First-principles data

According to HSE06, rhombohedral NiCdC$_2$O$_6$ (space group R-3) ((0001) in-plane biaxial strain of -1%) has a magnetic moment of 0.2 μB per atom.
According to r²SCAN+rVV10, rhombohedral CeTlSe$_2$ (space group R-3m) has a magnetic moment of 0.0 μB per atom.
At the PBEsol level, tetragonal Zr$_2$Pr$_2$O$_5$S$_2$ (space group I4/mmm) ((001) in-plane biaxial strain of +1.5%) shows a magnetic moment of 0.4 μB per atom.
According to r²SCAN+U, triclinic Mo$_5$VBa$_6$O$_{24}$ (space group P-1) (remark: the magnetic order is undecided) has a magnetic moment of 0.0 μB per atom.